Computed values

Task: estimate the r²SCAN+U+rVV10 result for chromium tribromide (R-3).
Answer: unit cell volume (hexagonal axes) 638.6 Å³ and number of atoms in the cell 24

Q: What does DFT (r2SCAN) give for BaCdF4 (Cmc21)?
A: The unit cell volume is 410.4 Å³, the number of formula units Z is 4 and the volume per atom is 17.10 Å³.

Task: estimate the PET-MAD-S 1.6 (machine-learned potential) result for A15 V3Ir (Pm-3n).
Answer: volume of the unit cell 107.4 Å³, number of formula units Z 2 and volume per atom 13.42 Å³

Q: What does PET-MAD-S 1.6 (machine-learned potential) give for CaCd4La (F-43m)?
A: The volume of the unit cell (Z = 4) is 606.1 Å³.

Q: What does r²SCAN+U give for CrF5V (C2/c)?
A: The unit-cell volume (28 atoms) is 346.6 Å³.

Q: What does DFT (r2SCAN) give for Br4KRb2Tl (P2/m)?
A: The unit cell volume (8 atoms) is 312.6 Å³ and the volume per atom is 39.07 Å³.

Q: What does DFT (PBEsol) give for BaMnO8Sb2 (C2/m)?
A: The conventional cell volume (24 atoms) is 357.7 Å³ and the volume per atom is 14.90 Å³.

Task: estimate the DFT (PBEsol) result for lithium thiophosphate (P-43m).
Answer: conventional cell volume 210.7 Å³ and number of atoms in the cell 8